r²SCAN predicts that a (110)-oriented surface of cubic double perovskite MgO$_6$Pb$_2$W (outermost layer 2 O, subsurface Pb$_2$MgWO$_2$, from the bulk band edges) has a surface EA of 3.81 eV. r²SCAN predicts that rhombohedral B$_6$CdO$_{18}$SnSr$_6$ (space group No. 148) has a first-order pressure coefficient of the electronic gap of 69.3 meV/GPa, a calculated band gap volume deformation potential of -5.71 eV, a calculated derivative of the smallest direct gap with respect to ln V of -6.56 eV and a bulk modulus of 82.5 GPa. r2SCAN+rVV10 with HSE06 band edges predicts that the RbYS$_2$(10$\bar{1}$4) (R$\bar{3}$m)/CsS(011) (Immm) interface has a valence band discontinuity ΔE$_v$ (positive if higher in RbYS$_2$) of -1.08 eV and a conduction band discontinuity ΔE$_c$ (positive if higher in RbYS$_2$) of -0.560 eV. r2SCAN+rVV10 shifted to the HSE06 gap predicts that triclinic C$_{12}$H$_{12}$Br$_4$CuN$_2$ (space group No. 2) has a direct absorption onset at α = 1 μm⁻¹ of 3.21 eV, a calculated absorption onset energy minus bandgap of 0.39 eV, a direct absorption onset at α = 10 μm⁻¹ of 3.96 eV, a direct optical absorption coefficient α at λ = 589 nm of 0.00 per μm and an ideal PCE at 0.5 μm absorber thickness (direct transitions only) of 1.9 %. r2SCAN+rVV10 predicts that the (001) surface of As4S5 (space group P21/m) has a surface energy of 0.19 J m⁻². r2SCAN with HSE06 band edges predicts that the point defect Ni$_\text{Li}$ in orthorhombic LiO$_3$Ta (space group No. 62) (at the allowed chemical potentials that minimize its formation energy) (remark: further charges may be stable) has a defect formation energy at mid-gap of -0.55 eV. GGA-PBEsol predicts that orthorhombic O$_8$U$_3$ (space group No. 65) (initial space group Cmmm) has an E$_{form}$ of -3.14 eV per atom. Measurements on O8U3 (alpha) find a formation enthalpy of -3574.8 kJ/mol (298 K). TPSS gives rhombohedral Cu$_4$Pt$_3$ (space group No. 160) a calculated VBM–CBM gap of 0.00 eV. r2SCAN with spin–orbit coupling predicts that conduction-band electrons in cubic Pd$_2$SbY (space group No. 225) (remark: The undoped crystal's own electrons and holes change the coefficient by 10 μV/K or more up to 10²¹ per cm³ at 300 K, up to 10²¹ at 600 K and up to 10²¹ at 900 K, and the second set's often at heavier doping and lower temperature too. Those values hang on the overlap, and on giving electrons and holes the same relaxation time. HSE06 gives these bands no gap) has a Seebeck coefficient at 300 K and a carrier concentration of 1e+18 cm⁻³ of -6 μV K⁻¹, a Seebeck coefficient at 300 K and a carrier concentration of 1e+19 cm⁻³ of -6 μV K⁻¹, a Seebeck coefficient at 300 K and a carrier concentration of 1e+20 cm⁻³ of -5 μV K⁻¹ and a Seebeck coefficient at 300 K and a carrier concentration of 1e+21 cm⁻³ of -4 μV K⁻¹. r2SCAN+U predicts that hexagonal Mn$_3$O$_8$Ti (space group No. 186) (at T = 600 K) has a 50% thermal conductivity accumulation frequency at 100 nm grain size of 96 cm⁻¹ and a 90% thermal conductivity accumulation frequency at 100 nm grain size of 229 cm⁻¹. GGA-PBEsol predicts that rhombohedral NbO$_{12}$Sb$_6$ (space group No. 148) has an electronic density of states near the Fermi level (within about 0.4 eV) of 0.336 states/eV per atom. r2SCAN+rVV10 and r2SCAN predicts that orthorhombic Ba$_4$GeS$_8$Si (space group No. 26) has a frequency of the most intense Raman mode of 425 cm⁻¹, an area fraction of the most intense Raman line in per cent of 17, a differential Raman cross section per unit volume of the strongest line of 330 ×10⁻⁹ per cm per sr, a Raman scattering efficiency integrated over the whole spectrum of 2000 ×10⁻⁹ per cm per sr and a mean optical dielectric constant of 4.86.